Calculated properties

Q: What does r²SCAN+U give for the Na2CoGeO4(010) surface (space group Pc, No. 7) (O termination above NaCo, O and O)?
A: The half the trace of the surface stress tensor (tensile positive) is 0.0 N/m.

Q: What does r²SCAN with HSE06 band edges give for N on O's site in hexagonal Y2O2S (space group P-3m1) (remark: further charges may be stable)?
A: The number of unpaired electrons per defect of charge +2 is 1, the number of unpaired electrons per defect of charge 0 is 1 and the number of unpaired electrons per defect of charge -1 is 0.00.

Task: estimate the r2SCAN meta-GGA result for WPt12Al3 (space group P4/mmm, No. 123).
Answer: W 5d electron count per atom (filled states) 4.7, occupied W 5d band center relative to the Fermi level -4.23 eV, Pt 5d electron count per atom (filled states) 8.9, occupied Pt 5d band center relative to the Fermi level -3.87 eV, Al 3p electron count per atom (filled states) 2.1 and occupied Al 3p band center relative to the Fermi level -5.11 eV

Task: estimate the r²SCAN+rVV10 shifted to the HSE06 gap result for K3Er2YSe6 (space group C2/m, No. 12).
Answer: index of refraction at 589 nm for light polarized perpendicular to the ab-plane 2.30, RI at 589 nm (along a) 2.45 and index of refraction for b-polarized light (589 nm) 2.45

Task: estimate the r2SCAN meta-GGA result for La3OS2 (space group P-3m1, No. 164).
Answer: ρλ product along the least favorable axis 21.9 ×10⁻¹⁶ Ω m²

Task: estimate the r²SCAN+rVV10 result for NaAgThBr6 (space group P4_2nm, No. 102).
Answer: Vzz(Na) 0.006 ×10²¹ V/m², EFG asymmetry parameter η at the Na site 0.22, Na NQCC (absolute value) 0.016 MHz, Na NQR frequency ν_NQR (highest line) 0.008 MHz, Vzz(Ag) 0.62 ×10²¹ V/m² and EFG asymmetry parameter η at the Ag site 0.22

Task: estimate the HSE06 hybrid DFT result for BaSrRhAs (space group Amm2, No. 38).
Answer: calculated electronic band gap 0.1 eV

Q: What does HSE06 hybrid DFT give for Ge on Ga's site next to S on O's site in β-Ga2O3 (space group C2/m) (remark: Ge_Ga–S_O(+5) may not be converged; the host may rearrange around Ge_Ga–S_O(+5))?
A: The metastable (5+/4+) thermodynamic transition level above the valence band edge is 1.69 eV and the metastable (5+/4+) thermodynamic transition level below the conduction band edge is 2.50 eV.